InPt3Pd4 (C2/m, monoclinic) by DFT (r2SCAN) => energy above hull 30 meV/atom, cohesive energy 4.72 eV/atom, states at Fermi level 1.10 per eV per atom, unenhanced Sommerfeld coefficient 20.72 mJ/(mol K²), density 15.03 g/cm³, formation energy with spin-orbit coupling -0.239 eV/atom
CuCo (Pm-3m, cubic) by PBEsol+DMFT => electronic heat capacity coefficient γ 42.84 mJ/(mol K²)
InMn2Rb3Cl9 (P-3m1, trigonal) by r2SCAN+U+rVV10 => energy above hull 53 meV/atom, states at Fermi level 0.13 per eV per atom, unenhanced Sommerfeld coefficient 4.5 mJ/(mol K²), density 3.28 g/cm³
Sc6PSe5 (C2/m, monoclinic) by DFT (r2SCAN) => energy above hull 0.0 meV/atom, cohesive energy 5.20 eV/atom, states at Fermi level 0.48 per eV per atom, unenhanced Sommerfeld coefficient 13.4 mJ/(mol K²), density 4.75 g/cm³
NiLaB (Cmce, orthorhombic) by PET-MAD, harmonic, at constant volume, on a structure that the potential relaxed and DFT didn't => harmonic heat capacity at 298 K by a learned potential 64.8 J/(mol K)
Ga3Zn8Ba3 (C2/m, monoclinic) by DFT (r2SCAN) => energy above hull 91 meV/atom, cohesive energy 2.15 eV/atom, states at Fermi level 0.39 per eV per atom, unenhanced Sommerfeld coefficient 12.9 mJ/(mol K²), density 6.02 g/cm³
HfTiP (P4/nmm) by PBEsol+DMFT => electronic heat capacity coefficient γ 3.942 mJ/(mol K²)
CuAuNi2N (P4/mmm, tetragonal) by PBEsol+DMFT => electronic heat capacity coefficient γ 12.525 mJ/(mol K²)
Mn7Co (Fm-3m, cubic), in the CoNi7 lattice by PBEsol+DMFT => electronic heat capacity coefficient γ 54.904 mJ/(mol K²)
SrMgRuGa2 (P4/mmm) by DFT (r2SCAN) => energy above hull 30 meV/atom, cohesive energy 3.47 eV/atom, states at Fermi level 0.28 per eV per atom, unenhanced Sommerfeld coefficient 3.25 mJ/(mol K²), density 5.13 g/cm³
amorphous Sn80In14Si6 oxide by r2SCAN+rVV10 (remark: a learned potential made the glass) => vibrational entropy at 300 K 2.38 k_B per atom, zero-point energy 69.9 meV/atom
Sc8Ru2Zn (Imm2) by DFT (r2SCAN) => energy above hull 22 meV/atom, cohesive energy 4.55 eV/atom, states at Fermi level 0.87 per eV per atom, unenhanced Sommerfeld coefficient 22.4 mJ/(mol K²), density 4.61 g/cm³
BiY5P4 (R-3m, rhombohedral) by DFT (r2SCAN) => energy above hull 20 meV/atom, cohesive energy 5.35 eV/atom, states at Fermi level 0.17 per eV per atom, unenhanced Sommerfeld coefficient 3.9 mJ/(mol K²), density 5.29 g/cm³, formation energy with spin-orbit coupling -1.704 eV/atom
ScZrMo2C3 (Cm) by DFT (r2SCAN) => energy above hull 67 meV/atom, cohesive energy 6.77 eV/atom, states at Fermi level 0.36 per eV per atom, unenhanced Sommerfeld coefficient 5.88 mJ/(mol K²), density 6.59 g/cm³
ZnRuMg (Imma, orthorhombic) by PBEsol+DMFT => electronic heat capacity coefficient γ 3.777 mJ/(mol K²)
IrHCl6 (C2/m) by r2SCAN+rVV10 => energy above hull 40 meV/atom, cohesive energy 2.78 eV/atom, states at Fermi level 0.48 per eV per atom, unenhanced Sommerfeld coefficient 9.04 mJ/(mol K²), density 3.91 g/cm³, formation energy with spin-orbit coupling -0.574 eV/atom